DFT results

According to DFT-r2SCAN, YbMnGe (P-62m) has an energy above hull of 17 meV/atom, a cohesive energy of 3.66 eV/atom, a states at Fermi level of 1.06 per eV per atom, an unenhanced Sommerfeld coefficient of 7.53 mJ/(mol K²), a density of 8.36 g/cm³ and a formation energy with spin-orbit coupling of -0.631 eV/atom.
At the DFT-r2SCAN level, LaPd4In6 (I-42m) shows an energy above hull of 25 meV/atom, a cohesive energy of 3.78 eV/atom, a states at Fermi level of 0.33 per eV per atom, an unenhanced Sommerfeld coefficient of 8.5 mJ/(mol K²) and a density of 8.48 g/cm³.
At the DFT-r2SCAN level, SrMg9Al2 (I41/amd) shows an energy above hull of 18 meV/atom, a cohesive energy of 2.09 eV/atom, a states at Fermi level of 0.48 per eV per atom, an unenhanced Sommerfeld coefficient of 13.7 mJ/(mol K²) and a density of 2.10 g/cm³.
According to DFT-r2SCAN, ScMnSn (P-62m) has an energy above hull of 8 meV/atom, a cohesive energy of 3.97 eV/atom, a states at Fermi level of 0.66 per eV per atom, an unenhanced Sommerfeld coefficient of 4.62 mJ/(mol K²), a density of 5.89 g/cm³ and a formation energy with spin-orbit coupling of -0.467 eV/atom.
According to DFT-r2SCAN, Y3RhAu2In3 (P-62m) has an energy above hull of 0.0 meV/atom, a cohesive energy of 4.42 eV/atom, a states at Fermi level of 0.54 per eV per atom, an unenhanced Sommerfeld coefficient of 11.52 mJ/(mol K²), a density of 9.20 g/cm³ and a formation energy with spin-orbit coupling of -0.906 eV/atom.
At the DFT-r2SCAN level, Pd6CuGa2 (P4_2/mnm) shows an energy above hull of 11 meV/atom, a cohesive energy of 4.27 eV/atom, a states at Fermi level of 0.40 per eV per atom, an unenhanced Sommerfeld coefficient of 8.37 mJ/(mol K²) and a density of 10.9 g/cm³.
At the DFT-r2SCAN level, PtGa2Al8 (C2/m) shows an energy above hull of 137 meV/atom, a cohesive energy of 3.81 eV/atom, a states at Fermi level of 0.28 per eV per atom, an unenhanced Sommerfeld coefficient of 7.2 mJ/(mol K²), a density of 4.83 g/cm³ and a formation energy with spin-orbit coupling of -0.162 eV/atom.
According to DFT-r2SCAN, Ba2Pt3RuO12 (R-3m) has an energy above hull of 62 meV/atom, a cohesive energy of 4.67 eV/atom, a states at Fermi level of 0.34 per eV per atom, an unenhanced Sommerfeld coefficient of 14.4 mJ/(mol K²), a density of 7.69 g/cm³ and a formation energy with spin-orbit coupling of -1.275 eV/atom.